Sr8Bi4H2O (I4/mmm, No. 139) by r2SCAN+rVV10 -> absolute value of eQV_zz/h at the hydrogen nucleus 0.0018 MHz, position of the highest-frequency peak in the hydrogen NQR spectrum 0.0013 MHz
ScNi4P2 (scandium nickel phosphide) (P42/mnm, No. 136) by derived from VASP (r2SCAN) and from the RPA on formation and cohesion (on r2SCAN's orbitals) -> unsigned error in the DFT E_form relative to RPA 0.09 eV per atom
scheelite-type zirconium silicate, Zr_i, in the growth that favours it most by r2SCAN with HSE06 band edges (remark: further charges may be stable) -> charge-state +4 formation energy (E_F at the VB maximum) -8.58 eV, charge-state +3 formation energy (E_F at the VB maximum) -4.14 eV, charge-state +1 formation energy (E_F at the VB maximum) 4.58 eV, charge-state -1 formation energy (E_F at the VB maximum) 15.43 eV
Cs3CdMn2Cl9 (cesium cadmium manganese chloride) (P-3m1, No. 164) by r2SCAN+U+rVV10 -> spacing between the uppermost valence band and the next one of like spin 0.00 eV
WNiP2 (tungsten nickel phosphide) (P63/mmc, No. 194), holes by r2SCAN with spin–orbit coupling (remark: The undoped crystal's own electrons and holes change the coefficient by 10 μV/K or more up to 10²¹ per cm³ at 300 K, up to 10²¹ at 600 K and up to 10²¹ at 900 K, and the second set's often at heavier doping and lower temperature too. Those values, of which some even have their sign reversed, hang on the overlap, and on giving electrons and holes the same relaxation time. r2SCAN can close a real gap. HSE06 gives these bands no gap) -> thermoelectric power (TEP) at 600 K with doping of 1e+18 per cubic centimetre -5 μV K⁻¹, thermoelectric power (TEP) at 600 K with doping of 1e+19 per cubic centimetre -5 μV K⁻¹
SrPtZnAl (R3m) by DFT (r2SCAN) -> Sr 4d partial density of states at the Fermi level per eV per Sr atom 0.38, Pt 5d partial density of states at the Fermi level per eV per Pt atom 0.15, Zn 3d partial density of states at the Fermi level per eV per Zn atom 0.008, Al 3p partial density of states at the Fermi level per eV per Al atom 0.45
W2AlB (tungsten aluminum boride) (P63/mmc, No. 194) by DFT (r2SCAN) -> theoretical band gap 0.0 eV
Zr2Rh3In2 (R-3m) by DFT (r2SCAN) -> absolute value of eQV_zz/h at the indium nucleus 173 MHz, position of the highest-frequency peak in the indium NQR spectrum 28.9 MHz
NaLuAs2O7 (C2, No. 5) by DFT (r2SCAN) -> absolute value of eQV_zz/h at the lutetium nucleus 428 MHz, position of the highest-frequency peak in the lutetium NQR spectrum 90.9 MHz, electric field gradient V_zz at As 13.1 ×10²¹ V/m², asymmetry parameter of the electric field gradient at As 0.11, absolute value of eQV_zz/h at the arsenic nucleus 98.2 MHz, position of the highest-frequency peak in the arsenic NQR spectrum 49.2 MHz
Cd2La2CuAgP4 (Cm, No. 8) by DFT (LDA) -> theoretical band gap 0.3 eV
Y3Cu2Ge4 (yttrium copper germanide) (C2/m, No. 12) by DFT (r2SCAN) -> wavelength of the reflectance dip 400 nm, reflectivity at the dip 42 %
Cu13Al3 intermetallic (Amm2, No. 38) by DFT (r2SCAN) -> fraction of the positive contribution to thermal expansion canceled by modes with negative Grüneisen parameters at 300 K (r2SCAN) 0.00 %, r2SCAN full-QHA average linear CTE at 300 K 16.3 ×10⁻⁶ K⁻¹